{"compound": "LaIr6Ge6", "space_group": "P6/mmm", "method": "DFT-r2SCAN", "minimum Ge–Ge interatomic distance [Å]": 2.43, "closest Ir–Ge contact distance [Å]": 2.53, "closest La–Ge contact distance [Å]": 2.76}
{"compound": "KInAs", "space_group": "C2/m", "method": "r²SCAN+rVV10", "closest In–As contact distance [Å]": 2.72, "closest K–As contact distance [Å]": 3.28}
{"compound": "Pd5Pt4Al4", "space_group": "I4/m", "method": "DFT-r2SCAN", "closest Pd–Al contact distance [Å]": 2.53, "closest Pt–Al contact distance [Å]": 2.54}
{"compound": "Sc3Zr3In2", "space_group": "Pmmm", "method": "DFT-r2SCAN", "closest Sc–Zr contact distance [Å]": 3.15, "closest Sc–In contact distance [Å]": 3.16, "minimum Zr–Zr interatomic distance [Å]": 3.16}
{"compound": "Sr3Rh3Cu8", "space_group": "Immm", "method": "DFT-r2SCAN", "minimum Cu–Cu interatomic distance [Å]": 2.40, "closest Rh–Cu contact distance [Å]": 2.48, "closest Sr–Cu contact distance [Å]": 2.96}
{"compound": "Sr2V3O8", "space_group": "C2/m", "method": "r²SCAN+U", "closest V–O contact distance [Å]": 1.84, "closest Sr–O contact distance [Å]": 2.43}
{"compound": "TlBiSe2", "space_group": "R-3m", "method": "r²SCAN+rVV10", "closest Bi–Se contact distance [Å]": 2.96, "closest Tl–Se contact distance [Å]": 3.24}
{"compound": "Pt5GaSn", "space_group": "P4/mmm", "method": "DFT-r2SCAN", "closest Pt–Ga contact distance [Å]": 2.54, "closest Pt–Sn contact distance [Å]": 2.83}
{"compound": "CaLaBr4", "space_group": "C2/c", "method": "r²SCAN+rVV10", "closest Ca–Br contact distance [Å]": 2.98, "closest La–Br contact distance [Å]": 3.07}
{"compound": "Al10Si2O19", "space_group": "Pm", "method": "DFT-r2SCAN", "closest Si–O contact distance [Å]": 1.59, "closest Al–O contact distance [Å]": 1.71}
{"compound": "C6H4Au2Cl6N2S2", "space_group": "C2/c", "method": "r²SCAN+rVV10", "closest C–H contact distance [Å]": 1.08, "closest C–N contact distance [Å]": 1.31, "minimum C–C interatomic distance [Å]": 1.36, "closest C–S contact distance [Å]": 1.69, "closest Au–N contact distance [Å]": 2.03, "closest Au–Cl contact distance [Å]": 2.27}
{"compound": "Ca8PdPt2", "space_group": "Cm", "method": "DFT-r2SCAN", "closest Ca–Pt contact distance [Å]": 2.87, "closest Ca–Pd contact distance [Å]": 3.02}
{"compound": "Sr2CaMg9", "space_group": "R-3m", "method": "DFT-r2SCAN", "minimum Mg–Mg interatomic distance [Å]": 3.07, "closest Ca–Mg contact distance [Å]": 3.64, "closest Sr–Mg contact distance [Å]": 3.65}
{"compound": "LaCoGa6", "space_group": "P4/mmm", "method": "DFT-r2SCAN", "minimum Ga–Ga interatomic distance [Å]": 2.43, "closest Co–Ga contact distance [Å]": 2.47, "closest La–Ga contact distance [Å]": 3.23}
{"compound": "Sr2RhIrAl4", "space_group": "Amm2", "method": "DFT-r2SCAN", "closest Ir–Al contact distance [Å]": 2.53, "closest Rh–Al contact distance [Å]": 2.53, "closest Sr–Rh contact distance [Å]": 3.05, "closest Sr–Ir contact distance [Å]": 3.07}
{"compound": "Ca5Pt3", "space_group": "I4/mcm", "method": "DFT-r2SCAN", "closest Ca–Pt contact distance [Å]": 2.91, "minimum Pt–Pt interatomic distance [Å]": 2.98}
{"compound": "Ca2PtTe4O10Cl2", "space_group": "P-1", "method": "DFT-r2SCAN", "closest Te–O contact distance [Å]": 1.84, "closest Pt–O contact distance [Å]": 2.02, "closest Ca–O contact distance [Å]": 2.27, "closest Te–Cl contact distance [Å]": 2.84}
{"compound": "Zr3Cu4", "space_group": "I4/mmm", "method": "DFT-r2SCAN", "minimum Cu–Cu interatomic distance [Å]": 2.63, "closest Zr–Cu contact distance [Å]": 2.72}
{"compound": "Sc3NiZn2", "space_group": "Cmmm", "method": "DFT-r2SCAN", "closest Sc–Ni contact distance [Å]": 2.70, "closest Sc–Zn contact distance [Å]": 2.85}
{"compound": "RbNaWS4", "space_group": "P21/m", "method": "r²SCAN+rVV10", "closest W–S contact distance [Å]": 2.18, "closest Na–S contact distance [Å]": 2.89, "closest Rb–S contact distance [Å]": 3.28}
{"compound": "β-Gd2B4O9", "method": "DFT-r2SCAN", "closest B–O contact distance [Å]": 1.36, "closest Gd–O contact distance [Å]": 2.29}
{"compound": "Hf4SiN2", "space_group": "Cmcm", "method": "DFT-r2SCAN", "closest Hf–N contact distance [Å]": 2.20, "closest Hf–Si contact distance [Å]": 2.59}
{"compound": "AcPtP", "space_group": "P63/mmc", "method": "DFT-r2SCAN", "closest Pt–P contact distance [Å]": 2.48, "closest Ac–Pt contact distance [Å]": 3.28}
{"compound": "C8H8ClN3O5Ru", "space_group": "P-1", "method": "r²SCAN+rVV10", "closest H–Cl contact distance [Å]": 2.31}
{"compound": "C17H12Cl2N2O2S2", "space_group": "P-1", "method": "r²SCAN+rVV10", "closest C–H contact distance [Å]": 1.08, "closest C–O contact distance [Å]": 1.21, "closest C–N contact distance [Å]": 1.28, "minimum C–C interatomic distance [Å]": 1.38, "closest C–Cl contact distance [Å]": 1.73, "closest C–S contact distance [Å]": 1.74}
{"compound": "C19H14FN3O3", "space_group": "P-1", "method": "r²SCAN+rVV10", "closest C–F contact distance [Å]": 1.36}
{"compound": "C18H14ClP", "space_group": "P-1", "method": "r²SCAN+rVV10", "closest C–H contact distance [Å]": 1.08, "minimum C–C interatomic distance [Å]": 1.39, "closest C–Cl contact distance [Å]": 1.74, "closest C–P contact distance [Å]": 1.82}
{"compound": "CsK4Br5", "space_group": "Immm", "method": "r²SCAN+rVV10", "closest K–Br contact distance [Å]": 3.24, "closest Cs–Br contact distance [Å]": 3.37}
{"compound": "RbPuSnBr6", "space_group": "P1", "method": "r²SCAN+rVV10", "closest Pu–Br contact distance [Å]": 2.84, "closest Sn–Br contact distance [Å]": 2.86, "closest Rb–Br contact distance [Å]": 3.33}
{"compound": "FeCoZnGe", "space_group": "I-4m2", "method": "DFT-r2SCAN", "closest Co–Zn contact distance [Å]": 2.51, "closest Fe–Ge contact distance [Å]": 2.51, "closest Fe–Zn contact distance [Å]": 2.51}
{"compound": "NbS2BrCl", "space_group": "P-1", "method": "r²SCAN+rVV10", "minimum S–S interatomic distance [Å]": 2.01, "closest Nb–S contact distance [Å]": 2.47, "closest Nb–Cl contact distance [Å]": 2.57, "closest Nb–Br contact distance [Å]": 2.74}
{"compound": "K3Tm2YSe6", "space_group": "C2/m", "method": "r²SCAN+rVV10", "closest Tm–Se contact distance [Å]": 2.84, "closest Y–Se contact distance [Å]": 2.87, "closest K–Se contact distance [Å]": 3.24}